Simulation summary

formula  space group  case  method  cleavage energy Ecl [J m⁻²]
monoclinic ThTe2I2  C2/m  nanosheet, 1-layer slab  r2SCAN+D3(BJ)  0.2